Computed values

HSE06+SOC run on Ge0.59375Si0.40625/Si interface, strained to Ge0.59375Si0.40625 (001) finished: conduction band step from Ge0.59375Si0.40625 to Si = -0.529 eV, valence band step from Si to Ge0.59375Si0.40625 = 0.314 eV, computed band gap Eg of Ge0.59375Si0.40625 = 0.948 eV, computed band gap Eg of Si = 0.732 eV
HSE06+SOC run on Ge0.625Si0.375/Si interface, strained to Si0.5Ge0.5 (001) finished: conduction band step from Ge0.625Si0.375 to Si = -0.541 eV, valence band step from Si to Ge0.625Si0.375 = 0.398 eV, computed band gap Eg of Ge0.625Si0.375 = 0.936 eV, computed band gap Eg of Si = 0.793 eV
HSE06+SOC run on Ga0.8125Al0.1875N/AlN interface, strained to AlN (0001) finished: conduction band step from Ga0.8125Al0.1875N to AlN = 1.22 eV, computed band gap Eg of Ga0.8125Al0.1875N = 3.69 eV, computed band gap Eg of AlN = 5.64 eV
HSE06+SOC run on Ga0.6875Al0.3125N/GaN interface, strained to Al0.4375Ga0.5625N (0001) finished: conduction band step from Ga0.6875Al0.3125N to GaN = -0.343 eV, computed band gap Eg of Ga0.6875Al0.3125N = 3.898 eV, computed band gap Eg of GaN = 3.282 eV
HSE06+SOC run on Ge0.75Si0.25/Si0.75Ge0.15625Sn0.09375 interface, strained to Ge0.75Si0.25 (001) finished: conduction band step from Ge0.75Si0.25 to Si0.75Ge0.15625Sn0.09375 = -0.359 eV, valence band step from Si0.75Ge0.15625Sn0.09375 to Ge0.75Si0.25 = 0.198 eV, computed band gap Eg of Ge0.75Si0.25 = 0.925 eV
HSE06+SOC run on Ge0.21875Si0.78125/Ge0.75Si0.25 interface, strained to Si0.5Ge0.5 (001) finished: conduction band step from Ge0.21875Si0.78125 to Ge0.75Si0.25 = 0.404 eV, valence band step from Ge0.75Si0.25 to Ge0.21875Si0.78125 = -0.426 eV, computed band gap Eg of Ge0.21875Si0.78125 = 0.870 eV, computed band gap Eg of Ge0.75Si0.25 = 0.848 eV
a dielectric-dependent hybrid+SOC run on LaScO3/Sr0.5Ba0.5TiO3 interface, strained to LaScO3 (001) (remark: this method failed a lab check: barrier for electrons) finished: conduction band step from LaScO3 to Sr0.5Ba0.5TiO3 = -2.590 eV
HSE06+SOC run on Al0.4375In0.5625As/Al0.625In0.375As interface, strained to InP (110) finished: conduction band step from Al0.4375In0.5625As to Al0.625In0.375As = 0.195 eV, valence band step from Al0.625In0.375As to Al0.4375In0.5625As = 0.064 eV, computed band gap Eg of Al0.4375In0.5625As = 1.299 eV, computed band gap Eg of Al0.625In0.375As = 1.559 eV
HSE06+SOC run on GaAs/Al0.125Ga0.875As0.75P0.25 interface, strained to GaAs (001) finished: conduction band step from GaAs to Al0.125Ga0.875As0.75P0.25 = 0.201 eV, valence band step from Al0.125Ga0.875As0.75P0.25 to GaAs = 0.147 eV, computed band gap Eg of GaAs = 1.30 eV, computed band gap Eg of Al0.125Ga0.875As0.75P0.25 = 1.65 eV
a dielectric-dependent hybrid+SOC run on Ba0.5Pb0.5Zr0.5Sn0.5O3/SrHfO3 on Ba0.5Pb0.5Zr0.5Sn0.5O3(001) (remark: this method failed a lab check: barrier for electrons) finished: conduction band step from Ba0.5Pb0.5Zr0.5Sn0.5O3 to SrHfO3 = 1.18 eV
HSE06+SOC run on Ga0.4375In0.5625As/Al0.3125Ga0.6875P0.125Sb0.875 interface, strained to InP (001) finished: conduction band step from Ga0.4375In0.5625As to Al0.3125Ga0.6875P0.125Sb0.875 = 0.954 eV, valence band step from Al0.3125Ga0.6875P0.125Sb0.875 to Ga0.4375In0.5625As = -0.573 eV, computed band gap Eg of Ga0.4375In0.5625As = 0.601 eV, computed band gap Eg of Al0.3125Ga0.6875P0.125Sb0.875 = 0.983 eV
HSE06+SOC run on Ga0.875In0.125As/In0.0625Al0.9375As0.9375Sb0.0625 interface, strained to GaAs0.9375P0.0625 (001) finished: conduction band step from Ga0.875In0.125As to In0.0625Al0.9375As0.9375Sb0.0625 = 0.222 eV, valence band step from In0.0625Al0.9375As0.9375Sb0.0625 to Ga0.875In0.125As = 0.424 eV, computed band gap Eg of Ga0.875In0.125As = 1.097 eV, computed band gap Eg of In0.0625Al0.9375As0.9375Sb0.0625 = 1.743 eV
HSE06+SOC run on In0.9375Al0.0625As0.5P0.5/In0.8125Al0.1875As0.75P0.25 interface, strained to In0.5625Al0.4375As (001) finished: conduction band step from In0.9375Al0.0625As0.5P0.5 to In0.8125Al0.1875As0.75P0.25 = 0.052 eV, valence band step from In0.8125Al0.1875As0.75P0.25 to In0.9375Al0.0625As0.5P0.5 = -0.037 eV, computed band gap Eg of In0.9375Al0.0625As0.5P0.5 = 0.967 eV, computed band gap Eg of In0.8125Al0.1875As0.75P0.25 = 0.982 eV
HSE06+SOC run on InAs/In0.8125Al0.1875As0.125P0.5625Sb0.3125 interface, strained to GaSb (001) finished: conduction band step from InAs to In0.8125Al0.1875As0.125P0.5625Sb0.3125 = 0.619 eV, valence band step from In0.8125Al0.1875As0.125P0.5625Sb0.3125 to InAs = -0.0818 eV, computed band gap Eg of InAs = 0.263 eV, computed band gap Eg of In0.8125Al0.1875As0.125P0.5625Sb0.3125 = 0.800 eV
HSE06+SOC run on MgSe0.5625S0.4375/Cd0.125Mg0.875S0.625Se0.375 interface, strained to GaAs (001) finished: conduction band step from MgSe0.5625S0.4375 to Cd0.125Mg0.875S0.625Se0.375 = -0.200 eV, valence band step from Cd0.125Mg0.875S0.625Se0.375 to MgSe0.5625S0.4375 = -0.0322 eV, computed band gap Eg of MgSe0.5625S0.4375 = 3.72 eV, computed band gap Eg of Cd0.125Mg0.875S0.625Se0.375 = 3.49 eV
HSE06+SOC run on MgSe/In0.625Al0.375P on In0.3125Ga0.6875As(110) (remark: this method failed a lab check: barrier for electrons) finished: conduction band step from MgSe to In0.625Al0.375P = -0.185 eV